Q: What does PBEsol give for Ba4Cu2O4IClBr2 (Amm2, #38) (remark: doubtful: it relaxed to a cell whose proportions differ from the given one's by over 8%)?
A: The unit cell volume (28 atoms) is 638.0 Å³.

Q: What does PBE give for LiTl2TaS4 (I-4, #82)?
A: The unit cell volume is 450.4 Å³ and the number of formula units Z is 2.

Q: What does r2SCAN+rVV10 give for Ni2MnS2 (P-3m1, #164)?
A: The unit cell volume (Z = 1) is 68.75 Å³.

Q: What does PBEsol give for In3B2AsSb4 (Imm2, #44)?
A: The unit cell volume is 518.7 Å³, the number of atoms in the cell is 20 and the volume per atom is 25.94 Å³.

Task: estimate the PBEsol result for Sc2Te2O6ClF (Pm).
Answer: unit cell volume (Z = 1) 205.7 Å³

Task: estimate the r2SCAN result for SnTe (P63/mmc).
Answer: unit cell volume (4 atoms) 131.9 Å³ and volume per atom 32.97 Å³

Task: estimate the PET-OMat-S+D3(BJ) (machine-learned potential) result for La2SnI2 (P-3m1).
Answer: unit cell volume 195.3 Å³ and number of formula units Z 1

Task: estimate the AM05 result for Hf3Si2 (P4/mbm, #127).
Answer: unit cell volume (Z = 2) 175.2 Å³ and volume per atom 17.52 Å³

Task: estimate the MS-B86bl result for W2ZnO4 (Fd-3m, #227).
Answer: unit cell volume (Z = 8) 629.1 Å³ and volume per atom 11.23 Å³

Q: What does PBEsol give for Y4Pt4GaSn (P4/m, #83)?
A: The unit cell volume is 209.5 Å³, the number of formula units Z is 1 and the volume per atom is 20.95 Å³.

Q: What does r2SCAN+rVV10 give for MgBe3Te4 (Pmn21, #31)?
A: The unit cell volume is 400.2 Å³ and the number of atoms in the cell is 16.

Task: estimate the rVV10 result for C14 Laves phase TaFe2.
Answer: unit cell volume (12 atoms) 156.6 Å³

Q: What does r2SCAN give for LiBaSrPt (F-43m, #216)?
A: The unit cell volume is 465.9 Å³ and the number of atoms in the cell is 16.

Task: estimate the r2SCAN+U result for BaMo2O3(PO4)(P2O7) (Cc, #9).
Answer: unit cell volume (80 atoms) 1089 Å³

Q: What does SevenNet-l3i5 (machine-learned potential) give for CoPd3Ni4 (I4/mmm, #139)?
A: The unit cell volume is 203.2 Å³ and the number of atoms in the cell is 16.

Task: estimate the r2SCAN+rVV10 result for Bi3InSe6 (R3m, #160).
Answer: unit cell volume (hexagonal axes) 845.7 Å³, number of atoms in the cell 30 and volume per atom 28.19 Å³

Task: estimate the PBE result for LiMn3Pd2Sb3 (I-4m2, #119).
Answer: unit cell volume 359.5 Å³ and number of formula units Z 2

Task: estimate the rVV10 result for Nb3VTe8 (P-6m2, #187).
Answer: unit cell volume 329.9 Å³, number of atoms in the cell 12 and volume per atom 27.49 Å³

Task: estimate the MACE-MPA-0 (machine-learned potential) result for SrMg2InO (P4/mmm, #123).
Answer: unit cell volume (Z = 1) 105.0 Å³ and volume per atom 21.00 Å³

Task: estimate the r2SCAN result for SrPb2In2O8 (P21/m, #11).
Answer: unit cell volume 383.0 Å³, number of atoms in the cell 26 and volume per atom 14.73 Å³

Q: What does r2SCAN give for CuCdPS4 (Pna21, #33)?
A: The unit cell volume is 597.5 Å³ and the number of atoms in the cell is 28.

Q: What does r2SCAN give for MgMoN2 (P63/mmc)?
A: The unit cell volume is 77.16 Å³ and the number of atoms in the cell is 8.

Task: estimate the PBE result for Co7FeNi8 (Fmmm, #69).
Answer: unit cell volume (Z = 4) 701.8 Å³ and volume per atom 10.96 Å³

Q: What does HSE06 give for K2PdAs2 (Cmcm, #63)?
A: The unit cell volume (20 atoms) is 574.6 Å³.